Compound, Symmetry, Theory, Remark, Result
trigonal WFeTe2, P3m1, HSE06, -, maximum magnitude of the atomic-sphere moment μ(Fe) 1.93 μB
tetragonal Zn4Ag4Au5, I4/m, PBEsol, -, lowest zone-centre optic mode frequency (negative when imaginary) 42.88 1/cm
melt-quenched amorphous Si15.5La13.3Al8.1O63.1, -, r2SCAN, a learned potential made the glass, ΔEf -3.286 eV/atom
tetragonal Al2PdIr2CoTi2, P-4m2, r2SCAN, -, Néel temperature TN 352 K; magnetic ordering temperature in the mean-field approximation 450 K; Weiss temperature θW 366 K; bandwidth of the spin-wave dispersion 279 meV
orthorhombic Fe5WP3, Amm2, r²SCAN with spin-orbit coupling in second variation, -, μ_orb of the most magnetic atom (r2SCAN) 0.050 μB
orthorhombic Au2BaSiSe4, I222, r²SCAN and r²SCAN+rVV10, signs depend on the cell's orientation, r41 -6.55 pm/V; r52 -1.70 pm/V; r63 -1.21 pm/V
triclinic CuK6Si2O8, P-1, r²SCAN shifted to the HSE06 gap, -, refractive index n (λ → ∞) 1.57; ε_inf 2.45; 589 nm refractive index 1.58; double refraction at long wavelengths 0.072; birefringence (λ = 589 nm) 0.084; Abbe value 45
tetragonal GaPdIrSc, I-4m2, r2SCAN, -, scandium 3d density of states at the Fermi energy per eV per scandium atom 0.33; iridium 5d density of states at the Fermi energy per eV per iridium atom 0.18; palladium 4d density of states at the Fermi energy per eV per palladium atom 0.11; gallium 4s density of states at the Fermi energy per eV per gallium atom 0.025; gallium 4p density of states at the Fermi energy per eV per gallium atom 0.25